First-principles data

crystal & space group & method & result \\
\hline
Pt$_5$AlSn & P4/mmm & r2SCAN & unscreened plasma energy of free electrons 4.39 eV; least unscreened plasma energy over polarisations 4.13 eV; plasmonic quality −ε1/ε2 at 633 nm 0.15; sunlight absorbed by an opaque piece 36 %; daylight through a 10 nm film 15 %; width of hyperbolic range 0.00 eV \\
ZnAl$_4$ & I4/m & r2SCAN & unscreened plasma energy of free electrons 11.68 eV; least unscreened plasma energy over polarisations 11.48 eV; lowest plasmon 15.79 eV; plasmonic quality −ε1/ε2 at 633 nm 1.1; sunlight absorbed by an opaque piece 11 %; daylight through a 10 nm film 7 % \\
La$_3$AgAu$_2$ & P4/mmm & r2SCAN & unscreened plasma energy of free electrons 5.02 eV; least unscreened plasma energy over polarisations 4.64 eV; lowest plasmon 10.49 eV; plasmonic quality −ε1/ε2 at 633 nm 0.21; sunlight absorbed by an opaque piece 39 %; daylight through a 10 nm film 33 % \\
La$_2$Pt$_3$AuGa$_4$ & P$\bar{4}$m2 & r2SCAN & unscreened plasma energy of free electrons 4.50 eV; least unscreened plasma energy over polarisations 2.90 eV; lowest plasmon 13.13 eV; plasmonic quality −ε1/ε2 at 633 nm 0.59; sunlight absorbed by an opaque piece 37 %; daylight through a 10 nm film 34 % \\